DFT results

## NH<sub>4</sub>MnPO<sub>4</sub>·H<sub>2</sub>O [Pnma, No. 62]
r2SCAN+U+rVV10 results
Mn quadrupolar coupling constant C<sub>Q</sub> (absolute value): 7.35 MHz
Mn NQR frequency ν<sub>NQR</sub> (highest line): 1.97 MHz
P-site V<sub>zz</sub>: -1.65 ×10²¹ V/m²
EFG asymmetry (P): 0.92

## InAu<sub>2</sub>MgBa [I-4m2, No. 119]
r2SCAN results
Mg quadrupolar coupling constant C<sub>Q</sub> (absolute value): 1.64 MHz
Mg NQR frequency ν<sub>NQR</sub> (highest line): 0.493 MHz
In-site V<sub>zz</sub>: -3.93 ×10²¹ V/m²
EFG asymmetry (In): 0.00
In quadrupolar coupling constant C<sub>Q</sub> (absolute value): 73.4 MHz
In NQR frequency ν<sub>NQR</sub> (highest line): 12.2 MHz

## Zn<sub>2</sub>Co<sub>5</sub>Mn [I4/mmm, No. 139]
r2SCAN results
Zn quadrupolar coupling constant C<sub>Q</sub> (absolute value): 1.79 MHz
Zn NQR frequency ν<sub>NQR</sub> (highest line): 0.537 MHz

## InNi<sub>2</sub>La<sub>4</sub>Ge<sub>4</sub> [C2/m, No. 12]
r2SCAN results
In quadrupolar coupling constant C<sub>Q</sub> (absolute value): 207 MHz
In NQR frequency ν<sub>NQR</sub> (highest line): 33.6 MHz

## La2Pd6SnB [R-3m]
r2SCAN results
Pd quadrupolar coupling constant C<sub>Q</sub> (absolute value): 165 MHz
Pd NQR frequency ν<sub>NQR</sub> (highest line): 48.2 MHz
Sn-site V<sub>zz</sub>: -10.3 ×10²¹ V/m²
EFG asymmetry (Sn): 0.00
B-site V<sub>zz</sub>: -0.08 ×10²¹ V/m²
EFG asymmetry (B): 0.00

## EuSr<sub>2</sub>Se<sub>3</sub> [P-3m1, No. 164]
r2SCAN+rVV10 results
Eu quadrupolar coupling constant C<sub>Q</sub> (absolute value): 17.3 MHz
Eu NQR frequency ν<sub>NQR</sub> (highest line): 5.19 MHz

## AlTiHf [P6<sub>3</sub>/mmc, No. 194]
r2SCAN results
Ti quadrupolar coupling constant C<sub>Q</sub> (absolute value): 24.9 MHz
Ti NQR frequency ν<sub>NQR</sub> (highest line): 5.34 MHz
Al-site V<sub>zz</sub>: 1.21 ×10²¹ V/m²
EFG asymmetry (Al): 0.00
Al quadrupolar coupling constant C<sub>Q</sub> (absolute value): 4.29 MHz
Al NQR frequency ν<sub>NQR</sub> (highest line): 1.29 MHz

## Ca2In6Ga [Cmmm]
r2SCAN results
Ga quadrupolar coupling constant C<sub>Q</sub> (absolute value): 1.88 MHz
Ga NQR frequency ν<sub>NQR</sub> (highest line): 0.967 MHz

## ZnRbCsI<sub>4</sub> [P2<sub>1</sub>/m, No. 11]
r2SCAN+rVV10 results
Rb quadrupolar coupling constant C<sub>Q</sub> (absolute value): 6.69 MHz
Rb NQR frequency ν<sub>NQR</sub> (highest line): 3.79 MHz
Zn-site V<sub>zz</sub>: 0.81 ×10²¹ V/m²
EFG asymmetry (Zn): 0.29
Zn quadrupolar coupling constant C<sub>Q</sub> (absolute value): 2.39 MHz
Zn NQR frequency ν<sub>NQR</sub> (highest line): 0.705 MHz

## Li<sub>2</sub>CuAsO<sub>7</sub>C [P2<sub>1</sub>/m, No. 11]
r2SCAN results
Cu quadrupolar coupling constant C<sub>Q</sub> (absolute value): 102 MHz
Cu NQR frequency ν<sub>NQR</sub> (highest line): 52.1 MHz
C-site V<sub>zz</sub>: 2.96 ×10²¹ V/m²
EFG asymmetry (C): 0.66
As-site V<sub>zz</sub>: -4.83 ×10²¹ V/m²
EFG asymmetry (As): 0.14

## MnEuH<sub>5</sub> [Pnma, No. 62]
r2SCAN results
Mn quadrupolar coupling constant C<sub>Q</sub> (absolute value): 44.6 MHz
Mn NQR frequency ν<sub>NQR</sub> (highest line): 13.3 MHz

## Pt<sub>3</sub>PdCs<sub>2</sub>O<sub>6</sub> [R-3m, No. 166]
r2SCAN results
O quadrupolar coupling constant C<sub>Q</sub> (absolute value): 3.56 MHz
O NQR frequency ν<sub>NQR</sub> (highest line): 1.03 MHz